Simulation summary

| compound | space group | system | theory | remark | γ_surf [J/m2] |
|---|---|---|---|---|---|
| BaPd2Si | Cmcm | (131) surface | r2SCAN | - | 0.77 |
| BaLaSnS(111) surface | #63 | - | r2SCAN | - | 0.52 |
| MgAu8(001) surface | #12 | same facet, different termination | r2SCAN | - | 0.80 |
| W4Re(0001) surface | #166 | film 13.6 angstroms in thickness | r2SCAN | doubtful: it includes the strain energy of another functional's geometry | 3.71 |
| fluorite-type PtSn2 | Fm-3m | (111) surface | r²SCAN+rVV10 | - | 0.76 |
| WAs2(100) surface | #12 | film 4.0 angstroms in thickness | PBE | - | 1.14 |
| ZrMoP2(11-20) surface | #187 | film 8.2 angstroms in thickness | PBE | doubtful: it includes the strain energy of another functional's geometry | 2.09 |
| Si2GeN4 | P21/m | (010) surface, 6.0 Å film | PBE | - | 2.31 |
| CsRu2P2 | I4/mmm | (001) surface, another cut | PBE | - | 0.51 |
| C15 Laves phase BaPd2(111) surface | #227 | same facet, different termination | PBE | - | 0.74 |
| PdAuSn2 | P-3m1 | (10-10) surface, 11.0 Å film | SevenNet-l3i5 (machine-learned potential) | - | 0.48 |
| LuNi4Cd(100) surface | #216 | non-spin-polarized | r²SCAN+rVV10 | - | 2.36 |